Calculated properties

At the r2SCAN+rVV10 level, Ir1 Se5 Y2 (C2/m) shows a formation energy from the elements of -1.5 eV/atom. At the LDA level, Cl3 Na1 Sn1 (Cmc2₁) shows a formation energy from the elements of -1.4 eV/atom. According to r²SCAN, KSi (I41/acd) has a formation energy from the elements of -0.1 eV/atom. According to r2SCAN+rVV10, Rb3Y2AcTe6 (C2/m) has a formation energy from the elements of -1.7 eV/atom. According to r²SCAN, Si1 Ti3 (P6₃/mmc) has a formation energy from the elements of -0.5 eV/atom. At the LDA level, O8 S2 Zr1 (C2/m) (remark: doubtful: it relaxed to a cell whose proportions differ from the given one's by over 8%) shows a formation energy from the elements of -2.2 eV/atom. As measured, O8 S2 Zr1 (Pnma) has a formation enthalpy of -2217.1 kJ/mol (298 K). According to r²SCAN, Ba1 Rh2 Zn5 (Immm) has a formation energy from the elements of -0.3 eV/atom. At the vdW-DF-C09 level, Si4 Ta1 Te4 Zr3 (I4mm) (remark: doubtful: it includes the strain energy of another functional's geometry) shows a formation energy from the elements of -0.7 eV/atom.